## ZrS$_3$ (space group P2$_1$/m, No. 11)
r²SCAN+D3 results
unit-cell volume: 166.5 Å³
number of formula units Z: 2